Simulation summary

[r2SCAN+rVV10] FrNbCl6 (C2/c): electron m* (∥ b) = 4.5 m0, conduction-band effective mass normal to the (001) plane = 4.6 m0, conduction-band effective mass along a = 5.8 m0
[hybrid DFT (HSE06)] ordered ScRh2Ge0.5Si0.5 (No. 38): calculated Eg = 0.0 eV